DFT results

[DFT (PBEsol)] Li2KInCl6 (space group R-3) (remark: without LO-TO splitting): highest phonon wavenumber at q = 0 (without LO–TO splitting) = 321 cm^-1
[r2SCAN meta-GGA] Sc2Sn3Bi (space group I41/amd): scandium electric field gradient (V_zz) = -0.14 ×10²¹ V/m², quadrupole asymmetry parameter for scandium = 0.49, Sc quadrupolar coupling magnitude = 0.739 MHz, maximum scandium nuclear quadrupole resonance (NQR) frequency = 0.154 MHz, bismuth electric field gradient (V_zz) = -36.6 ×10²¹ V/m², quadrupole asymmetry parameter for bismuth = 0.00
[HSE06 hybrid DFT] NaSrBP2O8 (space group Cc): calculated energy gap = 7.12 eV
[DFT (PBEsol)] Cs3K2AgSb2 (space group R-3m) (remark: doubtful): hole effective mass (harmonic mean over directions) = 1.218 m₀
[r2SCAN meta-GGA] Ca3Pd12Bi (space group P4/mmm): ⟨q_Bader⟩(Ca) = 1.33 e, ⟨q_Bader⟩(Pd) = -0.40 e, ⟨q_Bader⟩(Bi) = 0.75 e
[r2SCAN meta-GGA] Ca2TiPb3O10 (space group P-1): hole effective mass (harmonic mean over directions) = 2.675 m₀, enthalpy of mixing ΔH_mix from the P-1 end members CaTi2O5 and CaPb2O5 = 29.73 meV/atom
[r2SCAN meta-GGA] MgBeSn2P4 (space group I-4): bulk modulus B = 70 GPa
[r2SCAN+rVV10 with HSE06 band edges] C14H11LiO4 (space group P-1), H monovacancy, lattice site 2i, frac. coords [0.03, 0.44, 0.92]: N_unpaired (q = +1) = 0.00, N_unpaired (q = 0) = 1, N_unpaired (q = -1) = 0.00